DFT results

Formula; Symmetry; Case; Method; Remark; Result
defect chalcopyrite ZnIn₂Te₄(100)/cubic InP(110); -; -; r2SCAN+rVV10; -; "ideal work of separation (W_sep) 0.453 J m-2; shortest nearest-neighbor distance across the interface 2.48 angstrom; interfacial dipole 0.268 eV"
Hf₈AgZn₃; P4/mmm, No. 123; -; DFT (r2SCAN); -; Fermi-level DOS including spin-orbit effects 0.61 per eV per atom
Ir(111)/YAlO₃(100) (orthorhombic perovskite structure) interface; -; -; r2SCAN+rVV10 with HSE06 band edges; -; electron Schottky barrier 3.80 eV
CuCo₃(PO₄)₄; Pm, No. 6; -; r2SCAN+U; -; theoretical E_g (direct) 0.45 eV
Cr₂NiPd₉; P4/mmm, No. 123; -; DFT (r2SCAN); -; "chromium 3d density of states at the Fermi energy per eV per chromium atom 1.52; nickel 3d density of states at the Fermi energy per eV per nickel atom 2.28; palladium 4d density of states at the Fermi energy per eV per palladium atom 1.23"
Co₄PtMn₃; R3m, No. 160; -; MACE-MPA-0 (machine-learned potential); -; "stiffness matrix element C44 58.30 GPa; Poisson's ratio (Voigt–Reuss–Hill average) 0.179; speed of sound (longitudinal, polycrystalline) 4.257 km/s; transverse elastic wave velocity in the polycrystal 2.662 km/s; elastic Debye temperature θ_D 379.4 K"
PbHgSeTe; P2/m; -; PET-OMat-S (machine-learned potential); without LO-TO splitting; highest optical phonon frequency at Γ 136 1/cm
Na(H₃PO₄)(HSO₄); P2₁, No. 4; (101) surface plane, terminated by Na over H, from the bulk band edges; r2SCAN+rVV10; -; surface electron affinity (EA) 1.5 eV
In₂GaAlS₆; C2/c, No. 15; -; DFT (r2SCAN); -; "effective electron mass at 20° to the [101̄] direction 0.40 m₀; effective electron mass at 20° to the [101] direction 0.46 m₀; effective mass of electrons along the crystallographic b axis 0.56 m₀"
La5IrIn2; Pbam; -; DFT (r2SCAN); -; "La 5d electron count per atom (filled states) 2.1; lanthanum 5d band centre (filled states only, Fermi level at zero) -1.55 eV; La 4f electron count per atom (filled states) 0.1; lanthanum 4f band centre (filled states only, Fermi level at zero) -1.47 eV; Ir 5d electron count per atom (filled states) 7.9; iridium 5d band centre (filled states only, Fermi level at zero) -2.86 eV"
m-hafnium oxide; -; Si–Ta defect pair (Si_Hf–Ta_Hf); hybrid DFT (HSE06); -; "net magnetic moment of the defect with charge +2 1 μ_B; net magnetic moment of the defect with charge +1 0 μ_B; net magnetic moment of the defect with charge 0 1 μ_B; net magnetic moment of the defect with charge -1 0 μ_B"
NaLaMgTeO₆; P2₁/m, No. 11; free carriers (electrons); r2SCAN + SOC; -; "900 K Seebeck coefficient when doped to 1e+18 carriers per cubic centimeter -558 uV/K; 900 K Seebeck coefficient when doped to 1e+19 carriers per cubic centimeter -361 uV/K; 900 K Seebeck coefficient when doped to 1e+20 carriers per cubic centimeter -176 uV/K"